Simulation summary

HSE06+SOC predicts that the interface of Si0.6875Ge0.28125Sn0.03125 with Si grown on Si0.75Ge0.25(001) has a conduction band offset of Si with respect to Si0.6875Ge0.28125Sn0.03125 of -0.242 eV, a valence band offset of Si0.6875Ge0.28125Sn0.03125 with respect to Si of 0.282 eV, a calculated bandgap of Si0.6875Ge0.28125Sn0.03125 of 0.921 eV and a calculated bandgap of Si of 0.961 eV. a dielectric-dependent hybrid+SOC gives the interface of Ba0.5Pb0.5Hf0.25Sn0.75O3 with KTaO3 grown on KTaO3(001) (remark: this method failed a lab check: barrier for electrons) a conduction band offset of KTaO3 with respect to Ba0.5Pb0.5Hf0.25Sn0.75O3 of -0.958 eV. a dielectric-dependent hybrid+SOC predicts that the interface of β-(AlxGa1−x)2O3 (x = 0.125) with β-AlGaO3 grown on β-Al1.25Ga0.75O3(001) has a conduction band offset of β-AlGaO3 with respect to β-Al0.25Ga1.75O3 of 0.807 eV, a calculated bandgap of β-Al0.25Ga1.75O3 of 5.494 eV and a calculated bandgap of β-AlGaO3 of 6.410 eV. HSE06+SOC gives the interface of AlP1−xSbx (x = 0.3125) with GaAs1−xPx (x = 0.1875) grown on GaAs(001) a conduction band offset of GaAs0.8125P0.1875 with respect to AlP0.6875Sb0.3125 of 0.140 eV, a valence band offset of AlP0.6875Sb0.3125 with respect to GaAs0.8125P0.1875 of -0.105 eV, a calculated bandgap of AlP0.6875Sb0.3125 of 1.424 eV and a calculated bandgap of GaAs0.8125P0.1875 of 1.459 eV. a dielectric-dependent hybrid+SOC gives the interface of SrxPb1−xHfO3 (x = 0.5) with PbZrO3 grown on PbZrO3(001) (remark: this method failed a lab check: barrier for electrons) a conduction band offset of PbZrO3 with respect to Sr0.5Pb0.5HfO3 of -0.793 eV. HSE06+SOC gives Zn0.6875Mg0.3125S0.125Se0.875/Zn0.625Cd0.375S0.8125Se0.1875 on ZnSe(110) a conduction band offset of Zn0.625Cd0.375S0.8125Se0.1875 with respect to Zn0.6875Mg0.3125S0.125Se0.875 of -0.409 eV, a valence band offset of Zn0.6875Mg0.3125S0.125Se0.875 with respect to Zn0.625Cd0.375S0.8125Se0.1875 of 0.183 eV, a calculated bandgap of Zn0.6875Mg0.3125S0.125Se0.875 of 2.680 eV and a calculated bandgap of Zn0.625Cd0.375S0.8125Se0.1875 of 2.454 eV. a dielectric-dependent hybrid+SOC gives the interface of SrZrO3 with Ba0.5Sr0.5Zr0.5Sn0.5O3 grown on SrZrO3(001) (remark: this method failed a lab check: barrier for electrons) a conduction band offset of Ba0.5Sr0.5Zr0.5Sn0.5O3 with respect to SrZrO3 of 0.624 eV. a dielectric-dependent hybrid+SOC predicts that the interface of β-(AlxGa1−x)2O3 (x = 0.75) with β-AlGaO3 grown on β-Al1.5Ga0.5O3(−201) has a conduction band offset of β-AlGaO3 with respect to β-Al1.5Ga0.5O3 of -0.414 eV, a calculated bandgap of β-Al1.5Ga0.5O3 of 7.043 eV and a calculated bandgap of β-AlGaO3 of 6.459 eV. HSE06+SOC predicts that In0.5Ga0.5As/In0.125Al0.1875Ga0.6875As on In0.25Al0.75As(001) has a conduction band offset of In0.125Al0.1875Ga0.6875As with respect to In0.5Ga0.5As of 0.327 eV, a valence band offset of In0.5Ga0.5As with respect to In0.125Al0.1875Ga0.6875As of 0.140 eV, a calculated bandgap of In0.5Ga0.5As of 0.727 eV and a calculated bandgap of In0.125Al0.1875Ga0.6875As of 1.19 eV. HSE06+SOC predicts that the interface of GaAs1−xPx (x = 0.375) with AlxGa1−xP (x = 0.6875) grown on GaP(001) has a conduction band offset of Al0.6875Ga0.3125P with respect to GaAs0.625P0.375 of -0.407 eV, a valence band offset of GaAs0.625P0.375 with respect to Al0.6875Ga0.3125P of 0.892 eV, a calculated bandgap of GaAs0.625P0.375 of 1.718 eV and a calculated bandgap of Al0.6875Ga0.3125P of 2.203 eV. HSE06+SOC predicts that the interface of In0.3125Al0.6875As0.5625P0.4375 with InxGa1−xAs (x = 0.1875) grown on GaAs(001) has a conduction band offset of In0.1875Ga0.8125As with respect to In0.3125Al0.6875As0.5625P0.4375 of -0.324 eV, a valence band offset of In0.3125Al0.6875As0.5625P0.4375 with respect to In0.1875Ga0.8125As of -0.591 eV, a calculated bandgap of In0.3125Al0.6875As0.5625P0.4375 of 1.949 eV and a calculated bandgap of In0.1875Ga0.8125As of 1.035 eV. a dielectric-dependent hybrid+SOC gives β-Ga2O3/β-Al0.75Ga1.25O3 on β-AlIn0.25Ga0.75O3(001) a conduction band offset of β-Al0.75Ga1.25O3 with respect to β-Ga2O3 of 0.647 eV, a calculated bandgap of β-Ga2O3 of 5.10 eV and a calculated bandgap of β-Al0.75Ga1.25O3 of 5.80 eV.